According to r2SCAN, quasi-harmonic to first order, at constant pressure, with the electrons' part, if any, Zn2SeS (P-4m2, No. 115) has a constant-pressure heat capacity Cp at 300 K computed with the r2SCAN functional of 93.2 J/(mol K).
At the r²SCAN level, Nb6Al7 (R-3m, No. 166) shows a hull distance of 25 meV/atom, a cohesive energy of 5.29 eV/atom, a DOS at the Fermi level of 0.66 per eV per atom, a γ_bare of 20.2 mJ/(mol K²) and a ρ_calc of 5.86 g/cc.
At the r²SCAN level, Y2MnCoSi2 (P-4m2) shows a hull distance of 35 meV/atom, a cohesive energy of 4.91 eV/atom, a DOS at the Fermi level of 0.53 per eV per atom, a γ_bare of 7.44 mJ/(mol K²) and a ρ_calc of 5.24 g/cc.
At the r²SCAN level, Na2Pd3Si (R-3m, No. 166) shows a hull distance of 0.0 meV/atom, a cohesive energy of 3.63 eV/atom, a DOS at the Fermi level of 0.38 per eV per atom, a γ_bare of 5.34 mJ/(mol K²) and a ρ_calc of 6.49 g/cc.
According to r²SCAN, ZnPt2O6 (P-31m, No. 162) has a hull distance of 124 meV/atom, a cohesive energy of 3.99 eV/atom, a DOS at the Fermi level of 0.32 per eV per atom, a γ_bare of 6.93 mJ/(mol K²), a ρ_calc of 9.29 g/cc and an energy of formation including the spin-orbit interaction of -0.697 eV/atom.
At the PET-OMAD-S (machine-learned potential) level, Ba2CaSiO (C2/m) shows a linear CTE α_avg (300 K) of 26.35 ppm/°C, a Grüneisen parameter at 300 K of 2.329, an isobaric heat capacity Cp at T = 300 K of 124.40 J/(mol K) and a 298.15 K entropy of 186.25 J/(mol K).
At the GGA-PBEsol level, A15 Nb3Bi shows a lowest q = 0 optical phonon frequency ν_opt (minus sign if imaginary) of 84.44 cm^-1, a linear CTE α_avg (300 K) of 7.679 ppm/°C, a Grüneisen parameter at 300 K of 1.884, an isobaric heat capacity Cp at T = 300 K of 97.48 J/(mol K) and a 298.15 K entropy of 136.32 J/(mol K).
According to PBEsol+DMFT, MnCr2B4 (Immm, No. 71) has a γ of 34.923 mJ/(mol K²).
According to PBEsol+DMFT, CuAg3V4O12 (Immm, No. 71) has a γ of 51.94 mJ/(mol K²).
At the r²SCAN level, Ca3Ag4In4 (Immm) shows a hull distance of 41 meV/atom, a cohesive energy of 2.86 eV/atom, a DOS at the Fermi level of 0.44 per eV per atom, a γ_bare of 11.4 mJ/(mol K²) and a ρ_calc of 6.25 g/cc.
According to r²SCAN, WMoRuPt (Pmmm, No. 47) has a lowest q = 0 optical phonon frequency ν_opt (minus sign if imaginary) of 110.6 cm^-1, a linear CTE α_avg (300 K) of 6.780 ppm/°C, a Grüneisen parameter at 300 K of 2.395, an isobaric heat capacity Cp at T = 300 K of 97.80 J/(mol K) and a 298.15 K entropy of 136.00 J/(mol K).
At the r2SCAN, harmonic level, η-Ti3Zn3O shows a phonon entropy at 298 K calculated with r2SCAN of 184.1 J/(mol K), a r2SCAN maximum zone-center phonon frequency without the nonanalytic correction of 497 cm^-1, a r2SCAN most negative phonon frequency (0 if no imaginary modes) of 0 cm^-1, a min ω_opt(Γ) (r2SCAN, < 0 if imaginary) of 89 cm^-1, a first moment of the normalized r2SCAN phonon density of states of 232 cm^-1 and a r2SCAN-calculated energy of zero-point motion of 43.2 meV/atom.
According to r²SCAN, copper magnesium tin selenide (Cu2MgSnSe4) (P-42m, No. 111) has a constant-volume heat capacity (Cv, 50 K) of 72.8 J/(mol K), a constant-volume heat capacity (Cv, 100 K) of 135.2 J/(mol K), a constant-volume heat capacity (Cv, 200 K) of 177.6 J/(mol K), a constant-volume heat capacity (Cv, 298 K) of 188.8 J/(mol K), a constant-volume heat capacity (Cv, 600 K) of 196.8 J/(mol K) and a constant-volume heat capacity (Cv, 1000 K) of 198.4 J/(mol K).
At the PBEsol+DMFT level, MoCu (P4/mmm, No. 123) shows a γ of 3.630 mJ/(mol K²).
At the PBEsol+DMFT level, ZrRuFeAl (F-43m, No. 216) shows a γ of 19.764 mJ/(mol K²).
At the r²SCAN level, ScRh2PdB (P4/mmm) shows a hull distance of 7 meV/atom, a cohesive energy of 5.82 eV/atom, a DOS at the Fermi level of 0.04 per eV per atom, a γ_bare of 0.45 mJ/(mol K²) and a ρ_calc of 8.76 g/cc.
At the PBEsol+DMFT level, HfMgTi2Sb2 (I4mm, No. 107) (in the unit cell of HfMgTi2Bi2) shows a γ of 10.728 mJ/(mol K²).
According to r2SCAN+rVV10, Li3Cr2PaTe6 (C2/m, No. 12) has a hull distance of 31 meV/atom, a cohesive energy of 3.69 eV/atom, a DOS at the Fermi level of 0.29 per eV per atom, a γ_bare of 8.3 mJ/(mol K²), a ρ_calc of 6.12 g/cc and an energy of formation including the spin-orbit interaction of -0.839 eV/atom.
At the r²SCAN level, CsIn3 (I-4m2, No. 119) shows a constant-volume heat capacity (Cv, 50 K) of 65.6 J/(mol K), a constant-volume heat capacity (Cv, 100 K) of 87.2 J/(mol K), a constant-volume heat capacity (Cv, 200 K) of 96.4 J/(mol K), a constant-volume heat capacity (Cv, 298 K) of 98.0 J/(mol K), a constant-volume heat capacity (Cv, 600 K) of 99.2 J/(mol K) and a constant-volume heat capacity (Cv, 1000 K) of 99.6 J/(mol K).
At the r2SCAN, harmonic, at constant volume level, Sr2Ag5Al5 (Pmmm) shows a harmonic heat capacity CV at 298 K (r2SCAN) of 284 J/(mol K).
At the PBEsol+DMFT level, the (11-20) CoCuAl5 surface (R3m, No. 160) (4.2 Å thick) shows a γ of 38.458 mJ/(mol K²).
At the r²SCAN level, Ca5Ge3O11 (P-1, No. 2) shows a 50 K vibrational entropy of 23 J/(mol K), a 100 K vibrational entropy of 93 J/(mol K), a 200 K vibrational entropy of 251 J/(mol K), a 298 K vibrational entropy of 384 J/(mol K), a 600 K vibrational entropy of 667 J/(mol K) and a 1000 K vibrational entropy of 897 J/(mol K).
At the PBEsol, harmonic level, La4Cu (I4/m, No. 87) shows a ratio of upper to lower edge frequency of the lowest phonon band gap (PBEsol, 1 if no gap) of 1, a ZPE (PBEsol) of 12.7 meV/atom and a phonon entropy at 298 K calculated with the PBEsol functional of 276.0 J/(mol K).
At the PBEsol+DMFT level, the (0001) CrRh2 surface (P6_3/mmc, No. 194) (19.1 Å thick) shows a γ of 7.965 mJ/(mol K²).
According to r2SCAN, harmonic, at constant volume, WMo (Fd-3m, No. 227) has a harmonic heat capacity CV at 298 K (r2SCAN) of 46.6 J/(mol K).
According to PBEsol+DMFT, dicobalt nitride (Co2N) (P-31m, No. 162) has a γ of 13.926 mJ/(mol K²).
At the r²SCAN level, HfNi7P2 (I4/mmm) shows a hull distance of 44 meV/atom, a cohesive energy of 5.09 eV/atom, a DOS at the Fermi level of 0.40 per eV per atom, a γ_bare of 9.3 mJ/(mol K²), a ρ_calc of 8.96 g/cc and an energy of formation including the spin-orbit interaction of -0.519 eV/atom.
According to r²SCAN, tetragonal germanium arsenide (GeAs) has a hull distance of 149 meV/atom, a cohesive energy of 3.29 eV/atom, a DOS at the Fermi level of 0.24 per eV per atom, a γ_bare of 1.12 mJ/(mol K²) and a ρ_calc of 6.01 g/cc. When it is measured, the density is 6.1 g/cm³ (tetragonal high-pressure phase (distorted NaCl), quenched, X-ray density).
At the PBEsol+DMFT level, ZrCoNiSi2 (I-4m2) (+2% uniaxial strain along [001]) shows a γ of 17.380 mJ/(mol K²).
According to PET-OMat, harmonic, on a structure that the potential relaxed and DFT didn't, CrTiF8 (P-1, No. 2) has an ω_upper/ω_lower of the lowest phonon gap (MLIP, 1 if none) of 1.02, a ZPE (MLIP) of 57.7 meV/atom and a vibrational entropy at 298 K by a learned potential of 244 J/(mol K).
At the r²SCAN level, Li2Mg2PdAuGa2 (P-4m2, No. 115) shows a hull distance of 7 meV/atom, a cohesive energy of 3.00 eV/atom, a DOS at the Fermi level of 0.27 per eV per atom, a γ_bare of 5.12 mJ/(mol K²), a ρ_calc of 6.78 g/cc and an energy of formation including the spin-orbit interaction of -0.541 eV/atom.
According to r²SCAN, V8Zn (I4/mmm, No. 139) has a hull distance of 13 meV/atom, a cohesive energy of 4.32 eV/atom, a DOS at the Fermi level of 1.04 per eV per atom, a γ_bare of 22.05 mJ/(mol K²) and a ρ_calc of 6.47 g/cc.